At the HSEsol level, tetragonal MnRuZn4 (P4/mmm, tetragonal) (remark: doubtful: it relaxed to a cell whose proportions differ from the given one's by over 8%; another spin order may be lower) shows a magnetic moment of 4.61 μB/formula unit. According to LAK, CoAl4 (R-3m) (remark: another spin order may be lower) has a magnetic moment of 1.18 μB per formula unit. At the r²SCAN level, hexagonal ZrTiAl (P63/mmc, hexagonal) shows a total spin moment of 0.77 μB per formula unit. According to r²SCAN, monoclinic Cs2Li2FeO4 (C2/m, monoclinic) has a magnetic moment per formula unit of 0.00 μB. At the HSE03 level, rhombohedral NiGaO3 (R-3, rhombohedral) (remark: another spin order may be lower) shows a net magnetic moment of 1.0 μB/formula unit. At the r²SCAN level, orthorhombic YPd2Si (Pnma, orthorhombic) shows a total magnetic moment of 0.00 μB/formula unit. According to r²SCAN, orthorhombic Co2PtCu (Pmmm, orthorhombic) (remark: another spin order may be lower) has a magnetic moment of 4.32 μB/formula unit. According to LDA, L12 Fe3Ge has a net magnetic moment of 6.29 μB per formula unit. At the r²SCAN level, wilkmanite (Ni3Se4) shows a net magnetic moment per formula unit of 0.39 μB. At the r²SCAN level, monoclinic Li2PdSb2 (P21/c, monoclinic) shows a total spin moment of 0.00 μB per formula unit. According to r²SCAN, MoRe2N (P-6m2) has a magnetic moment of 0.00 μB/formula unit. At the r²SCAN+rVV10 level, tetragonal CsTlAg2I4 (P4/mcc, tetragonal) shows a magnetic moment of 0.00 μB/formula unit. According to r²SCAN, rhombohedral CaCu3S3 (R-3, rhombohedral) has a net magnetic moment of 0.00 μB per formula unit. At the r²SCAN level, Co3Zn4 (P-3m1) (remark: the magnetic order is undecided) shows a total magnetic moment of 0.00 μB per formula unit. At the WC level, cubic K2RuI6 (Fm-3m, cubic) (remark: another spin order may be lower) shows a net moment of 1.92 μB per formula unit. At the r²SCAN level, CaPbZr2O6 (P1) shows a magnetic moment of 0.00 μB per formula unit.